DFT results

compound & space group & method & remark & energy measured from that of the P4/mmm ordering with an unlike-pair fraction of 100% [meV/atom] \\
\hline
Rh$_4$CuZnGa$_2$ & No. 107 & vdW-DF-C09 & doubtful: it includes the strain energy of another functional's geometry & 17.55 \\